Simulation summary

Q: What does r²SCAN give for Ba$_2$Pd$_3$CuGe$_4$ (P-4m2)?
A: The energy above the convex hull is 60 meV atom⁻¹, the cohesive energy of the solid is 4.15 eV/atom, the Fermi-level density of states is 0.53 per eV per atom, the bare linear specific-heat coefficient γ$_b$ is 12.6 mJ/(mol K²) and the volumetric mass density is 7.54 g cm⁻³.

Task: estimate the r²SCAN result for Sc$_3$Ni$_5$Ga$_6$ (Pmmn).
Answer: energy above the convex hull 30 meV atom⁻¹, cohesive energy of the solid 4.34 eV/atom, Fermi-level density of states 0.55 per eV per atom, bare linear specific-heat coefficient γ$_b$ 18.1 mJ/(mol K²) and volumetric mass density 6.90 g cm⁻³

Q: What does r²SCAN give for SrZn$_2$Al$_2$ (I4/mmm)?
A: The energy above the convex hull is 0.0 meV atom⁻¹, the cohesive energy of the solid is 2.71 eV/atom, the Fermi-level density of states is 0.34 per eV per atom, the bare linear specific-heat coefficient γ$_b$ is 4.05 mJ/(mol K²) and the volumetric mass density is 4.45 g cm⁻³.

Q: What does r²SCAN give for BaAu$_2$ZnIn (I-4m2)?
A: The energy above the convex hull is 32 meV atom⁻¹, the cohesive energy of the solid is 3.13 eV/atom, the Fermi-level density of states is 0.51 per eV per atom, the bare linear specific-heat coefficient γ$_b$ is 6.00 mJ/(mol K²), the volumetric mass density is 9.57 g cm⁻³ and the heat of formation with spin-orbit effects included is -0.590 eV/atom.

Q: What does r²SCAN give for Ni$_4$ZnGa (C2/m)?
A: The energy above the convex hull is 86 meV atom⁻¹, the cohesive energy of the solid is 4.00 eV/atom, the Fermi-level density of states is 0.65 per eV per atom, the bare linear specific-heat coefficient γ$_b$ is 9.18 mJ/(mol K²) and the volumetric mass density is 9.08 g cm⁻³.

Q: What does r²SCAN give for Y$_6$Si$_5$ (Ibam)?
A: The energy above the convex hull is 116 meV atom⁻¹, the cohesive energy of the solid is 5.11 eV/atom, the Fermi-level density of states is 0.49 per eV per atom, the bare linear specific-heat coefficient γ$_b$ is 12.8 mJ/(mol K²) and the volumetric mass density is 4.27 g cm⁻³.

Q: What does r²SCAN give for Y$_5$ZrAs$_6$ (C2/m)?
A: The energy above the convex hull is 7 meV atom⁻¹, the cohesive energy of the solid is 5.35 eV/atom, the Fermi-level density of states is 0.18 per eV per atom, the bare linear specific-heat coefficient γ$_b$ is 5.0 mJ/(mol K²) and the volumetric mass density is 5.74 g cm⁻³.

Task: estimate the r²SCAN result for La$_2$RuPt$_3$Ga$_4$ (P-4m2).
Answer: energy above the convex hull 0.0 meV atom⁻¹, cohesive energy of the solid 5.23 eV/atom, Fermi-level density of states 0.48 per eV per atom, bare linear specific-heat coefficient γ$_b$ 11.2 mJ/(mol K²), volumetric mass density 10.7 g cm⁻³ and heat of formation with spin-orbit effects included -0.964 eV/atom

Q: What does r²SCAN give for Mg$_4$InSn$_4$ (I4/m)?
A: The energy above the convex hull is 167 meV atom⁻¹, the cohesive energy of the solid is 2.48 eV/atom, the Fermi-level density of states is 0.45 per eV per atom, the bare linear specific-heat coefficient γ$_b$ is 9.63 mJ/(mol K²), the volumetric mass density is 5.24 g cm⁻³ and the heat of formation with spin-orbit effects included is -0.007 eV/atom.

Task: estimate the r²SCAN result for TiRhPtGa (I-4m2).
Answer: energy above the convex hull 0.0 meV atom⁻¹, cohesive energy of the solid 5.60 eV/atom, Fermi-level density of states 0.21 per eV per atom, bare linear specific-heat coefficient γ$_b$ 1.96 mJ/(mol K²), volumetric mass density 11.93 g cm⁻³ and heat of formation with spin-orbit effects included -0.932 eV/atom

Task: estimate the r²SCAN result for Ca$_2$Pt$_4$Ga$_3$Sn (P-4m2).
Answer: energy above the convex hull 25 meV atom⁻¹, cohesive energy of the solid 4.77 eV/atom, Fermi-level density of states 0.44 per eV per atom, bare linear specific-heat coefficient γ$_b$ 10.5 mJ/(mol K²), volumetric mass density 10.2 g cm⁻³ and heat of formation with spin-orbit effects included -0.878 eV/atom

Q: What does r²SCAN give for Ti$_5$Cr$_7$ (P-3m1)?
A: The energy above the convex hull is 146 meV atom⁻¹, the cohesive energy of the solid is 3.84 eV/atom, the Fermi-level density of states is 0.76 per eV per atom, the bare linear specific-heat coefficient γ$_b$ is 21.5 mJ/(mol K²) and the volumetric mass density is 6.05 g cm⁻³.

Q: What does r²SCAN give for PuCm6O12 (R-3)?
A: The energy above the convex hull is 0.0 meV atom⁻¹, the cohesive energy of the solid is 6.58 eV/atom, the Fermi-level density of states is 0.39 per eV per atom, the bare linear specific-heat coefficient γ$_b$ is 1.12 ×10⁻⁴ k_B/K per atom, the volumetric mass density is 11.06 g cm⁻³ and the net magnetisation is 44 μB per formula unit.

Task: estimate the r²SCAN result for Ta$_4$WCr (P4/mmm).
Answer: energy above the convex hull 47 meV atom⁻¹, cohesive energy of the solid 7.21 eV/atom, Fermi-level density of states 0.87 per eV per atom, bare linear specific-heat coefficient γ$_b$ 12.36 mJ/(mol K²), volumetric mass density 16 g cm⁻³ and heat of formation with spin-orbit effects included -0.002 eV/atom

Task: estimate the r²SCAN result for Ti3SbN (C2/m).
Answer: energy above the convex hull 102 meV atom⁻¹, cohesive energy of the solid 5.30 eV/atom, Fermi-level density of states 0.56 per eV per atom, bare linear specific-heat coefficient γ$_b$ 6.60 mJ/(mol K²), volumetric mass density 6.12 g cm⁻³ and heat of formation with spin-orbit effects included -1.025 eV/atom

Q: What does r²SCAN give for CaYGa2Al2 (P-3m1)?
A: The energy above the convex hull is 49 meV atom⁻¹, the cohesive energy of the solid is 3.72 eV/atom, the Fermi-level density of states is 0.32 per eV per atom, the bare linear specific-heat coefficient γ$_b$ is 4.56 mJ/(mol K²) and the volumetric mass density is 3.93 g cm⁻³.

Task: estimate the r²SCAN result for HfZr2Ru3 (P4/mmm).
Answer: energy above the convex hull 1 meV atom⁻¹, cohesive energy of the solid 6.87 eV/atom, Fermi-level density of states 0.22 per eV per atom, bare linear specific-heat coefficient γ$_b$ 3.18 mJ/(mol K²), volumetric mass density 10.71 g cm⁻³ and heat of formation with spin-orbit effects included -0.769 eV/atom

Q: What does r²SCAN give for Mg$_2$NiRh (Fm-3m)?
A: The energy above the convex hull is 21 meV atom⁻¹, the cohesive energy of the solid is 3.70 eV/atom, the Fermi-level density of states is 0.43 per eV per atom, the bare linear specific-heat coefficient γ$_b$ is 4.08 mJ/(mol K²) and the volumetric mass density is 6.15 g cm⁻³.

Task: estimate the r2SCAN+rVV10 result for Sn5Sb4As (I4/mmm).
Answer: energy above the convex hull 23 meV atom⁻¹, cohesive energy of the solid 3.16 eV/atom, Fermi-level density of states 0.35 per eV per atom, bare linear specific-heat coefficient γ$_b$ 8.3 mJ/(mol K²), volumetric mass density 6.98 g cm⁻³ and heat of formation with spin-orbit effects included -0.004 eV/atom

Q: What does r²SCAN give for ZrMn$_{11}$B (P1)?
A: The energy above the convex hull is 152 meV atom⁻¹, the cohesive energy of the solid is 3.64 eV/atom, the Fermi-level density of states is 0.42 per eV per atom, the bare linear specific-heat coefficient γ$_b$ is 13.0 mJ/(mol K²) and the volumetric mass density is 6.46 g cm⁻³.

Q: What does r²SCAN give for Co$_6$BP (C2)?
A: The energy above the convex hull is 72 meV atom⁻¹, the cohesive energy of the solid is 4.91 eV/atom, the Fermi-level density of states is 0.58 per eV per atom, the bare linear specific-heat coefficient γ$_b$ is 11.04 mJ/(mol K²) and the volumetric mass density is 8.28 g cm⁻³.

Task: estimate the r²SCAN result for Zn$_{13}$Ga$_3$ (Amm2).
Answer: energy above the convex hull 28 meV atom⁻¹, cohesive energy of the solid 1.70 eV/atom, Fermi-level density of states 0.25 per eV per atom, bare linear specific-heat coefficient γ$_b$ 9.4 mJ/(mol K²) and volumetric mass density 6.39 g cm⁻³

Q: What does r²SCAN give for CaCuGa$_6$ (P4/mmm)?
A: The energy above the convex hull is 0.0 meV atom⁻¹, the cohesive energy of the solid is 3.18 eV/atom, the Fermi-level density of states is 0.22 per eV per atom, the bare linear specific-heat coefficient γ$_b$ is 4.08 mJ/(mol K²) and the volumetric mass density is 5.93 g cm⁻³.

Q: What does r²SCAN give for Mg$_{14}$ZnSn (P-6m2)?
A: The energy above the convex hull is 47 meV atom⁻¹, the cohesive energy of the solid is 1.81 eV/atom, the Fermi-level density of states is 0.38 per eV per atom, the bare linear specific-heat coefficient γ$_b$ is 14.2 mJ/(mol K²), the volumetric mass density is 2.49 g cm⁻³ and the heat of formation with spin-orbit effects included is -0.017 eV/atom.

Measurements on LaNiAl (phase not stated) find a Sommerfeld coefficient of 1.899 mJ/(mol K²) (heat capacity).
Task: estimate the r²SCAN result for LaNiAl (Pnma).
Answer: energy above the convex hull 29 meV atom⁻¹, cohesive energy of the solid 4.56 eV/atom, Fermi-level density of states 0.30 per eV per atom, bare linear specific-heat coefficient γ$_b$ 2.10 mJ/(mol K²) and volumetric mass density 6.24 g cm⁻³

Task: estimate the r²SCAN result for VWMo$_2$ (P4/mmm).
Answer: energy above the convex hull 10 meV atom⁻¹, cohesive energy of the solid 6.08 eV/atom, Fermi-level density of states 0.42 per eV per atom, bare linear specific-heat coefficient γ$_b$ 3.92 mJ/(mol K²), volumetric mass density 11.73 g cm⁻³ and heat of formation with spin-orbit effects included -0.096 eV/atom

Q: What does r²SCAN give for Ca2MgAu2Al3 (Cm)?
A: The energy above the convex hull is 10 meV atom⁻¹, the cohesive energy of the solid is 3.53 eV/atom, the Fermi-level density of states is 0.38 per eV per atom, the bare linear specific-heat coefficient γ$_b$ is 7.12 mJ/(mol K²), the volumetric mass density is 5.72 g cm⁻³ and the heat of formation with spin-orbit effects included is -0.622 eV/atom.

Q: What does r2SCAN+rVV10 give for AuZnBi (R-3m)?
A: The energy above the convex hull is 110 meV atom⁻¹, the cohesive energy of the solid is 2.72 eV/atom, the Fermi-level density of states is 0.41 per eV per atom, the bare linear specific-heat coefficient γ$_b$ is 2.88 mJ/(mol K²), the volumetric mass density is 11.37 g cm⁻³ and the heat of formation with spin-orbit effects included is -0.053 eV/atom.

Task: estimate the r²SCAN result for V$_{12}$MoSi$_3$ (Pmmm).
Answer: energy above the convex hull 25 meV atom⁻¹, cohesive energy of the solid 5.11 eV/atom, Fermi-level density of states 0.89 per eV per atom, bare linear specific-heat coefficient γ$_b$ 33.4 mJ/(mol K²) and volumetric mass density 6.29 g cm⁻³

Q: What does r2SCAN+rVV10 give for Tl$_8$Po$_3$ (C2/m)?
A: The energy above the convex hull is 31 meV atom⁻¹, the cohesive energy of the solid is 2.55 eV/atom, the Fermi-level density of states is 0.24 per eV per atom, the bare linear specific-heat coefficient γ$_b$ is 6.4 mJ/(mol K²), the volumetric mass density is 10.56 g cm⁻³ and the heat of formation with spin-orbit effects included is -0.127 eV/atom.

Q: What does r²SCAN give for Ta$_5$Mo$_3$ (P2/m)?
A: The energy above the convex hull is 5 meV atom⁻¹, the cohesive energy of the solid is 7.25 eV/atom, the Fermi-level density of states is 0.77 per eV per atom, the bare linear specific-heat coefficient γ$_b$ is 14.56 mJ/(mol K²), the volumetric mass density is 14.57 g cm⁻³ and the heat of formation with spin-orbit effects included is -0.171 eV/atom.

Q: What does r²SCAN give for Gd$_2$CCl (R-3m)?
A: The energy above the convex hull is 0.0 meV atom⁻¹, the cohesive energy of the solid is 5.52 eV/atom, the Fermi-level density of states is 0.24 per eV per atom, the bare linear specific-heat coefficient γ$_b$ is 2.28 mJ/(mol K²) and the volumetric mass density is 7.41 g cm⁻³.